| crystal | space group | theory | cell volume [Å³] | number of atoms in the cell | volume per atom [Å³] |
|---|---|---|---|---|---|
| CaGa2 | P63/mmc | BLYP | 138.1 | 6 | 23.02 |